First-principles data

| Compound | Space group | Case | Functional | Remark | Result |
|---|---|---|---|---|---|
| NaHgF₃ | R3c | - | BLYP+U | doubtful | directionally averaged hole effective mass (harmonic mean) 2.534 m0 |
| K4PdPtS4 | Cm | - | r²SCAN+D3(BJ)-ATM+SOC | doubtful | directionally averaged hole effective mass (harmonic mean) 1.490 m0 |
| MgGa2GeN4 | I-4 | - | r2SCAN | - | directionally averaged hole effective mass (harmonic mean) 0.524 m0 |
| LuBiC₃N₆ | R3 | (0001) plane strained biaxially by +1% | HLE16 | doubtful | directionally averaged hole effective mass (harmonic mean) 2.492 m0 |
| ZrSi4C5 | P3m1 | - | HSE06 | doubtful | directionally averaged hole effective mass (harmonic mean) 0.659 m0 |
| KCuSiC | P4mm | - | HSE06 | - | directionally averaged hole effective mass (harmonic mean) 0.813 m0; excess enthalpy over a mechanical mixture of P4/mmm KCuC₂ and P4/mmm KCuSi₂ 265.3 meV atom⁻¹ |
| CaOF | C2/m | +2.4% biaxial strain in the (001) plane | LDA | doubtful | directionally averaged hole effective mass (harmonic mean) 7.021 m0 |
| Cs₂NiBr₅ | P4/mmm | - | PBEsol | doubtful: the gap is so narrow that the bands may be inverted | directionally averaged hole effective mass (harmonic mean) 0.244 m0 |
| Ca₄AsS₂Cl | I4/mmm | - | vdW-DF | - | directionally averaged hole effective mass (harmonic mean) 0.582 m0 |
| CdMnS₂ | Cm | (100) plane strained biaxially by +1% | PBEsol | doubtful | directionally averaged hole effective mass (harmonic mean) 0.641 m0 |
| InAl3P2Sb2 | R3m | - | PBEsol | - | directionally averaged hole effective mass (harmonic mean) 0.208 m0; isotropic shear modulus μ (Hill approximation) 32.09 GPa; Young's modulus (Voigt–Reuss–Hill average) 82.15 GPa; elastic modulus C11 110.4 GPa; elastic modulus C12 39.87 GPa |
| NaK₅P₂ | P3m1 | - | r²SCAN-L | doubtful | directionally averaged hole effective mass (harmonic mean) 1.867 m0 |
| CsRbAu2 | P4/mmm | - | r²SCAN+D3(BJ) | - | directionally averaged hole effective mass (harmonic mean) 0.170 m0 |
| C₃H₅NS₂ | P1̄ | pressure: 6 GPa | rVV10 | - | directionally averaged hole effective mass (harmonic mean) 0.941 m0 |
| CsRb₃HFBr₂ | Pm | - | r2SCAN | doubtful | directionally averaged hole effective mass (harmonic mean) 3.058 m0 |
| NaCa₂BiO | P4/mmm | - | PBEsol | - | directionally averaged hole effective mass (harmonic mean) 0.153 m0; isotropic shear modulus μ (Hill approximation) 42.49 GPa; Young's modulus (Voigt–Reuss–Hill average) 100.8 GPa; elastic modulus C11 108.0 GPa; elastic modulus C12 35.67 GPa |